First-principles data

At the DFT-PBE level, HfSn3O8 (R-3m) shows a conventional cell volume (hexagonal axes) of 560.3 Å³, a number of atoms in the cell of 36 and a volume per atom of 15.56 Å³.
At the rMS-RPBEl level, W2TiTa2C5 (R3m) shows a conventional cell volume (hexagonal axes, 30 atoms) of 318.8 Å³.
According to DFT-r2SCAN, Y4ZnInO (Cmcm) has a conventional cell volume of 672.3 Å³ and a number of formula units Z of 4.
At the DFT-r2SCAN level, GaAl4N5 (P3m1) shows a conventional cell volume of 106.1 Å³ and a number of formula units Z of 1.
According to revPBE+D3, hcp Hf has a conventional cell volume of 43.50 Å³ and a number of atoms in the cell of 2.
At the DFT-r2SCAN level, ZnCN2 (I-42d) shows a conventional cell volume (32 atoms) of 417.7 Å³ and a volume per atom of 13.05 Å³.
According to DFT-PBEsol, In6TaVO8 (Pmm2) has a conventional cell volume of 297.1 Å³ and a number of atoms in the cell of 16.
At the SevenNet-l3i5 (machine-learned potential) level, SnSi2 (Imma) shows a conventional cell volume (12 atoms) of 296.4 Å³ and a volume per atom of 24.70 Å³.